formula	space group	case	functional	σ_uniaxial (tensile > 0) [GPa]
Co₂PdPt₅	#139	uniaxial strain ∥ [001]: +1.2%	EAM (force field)	1.876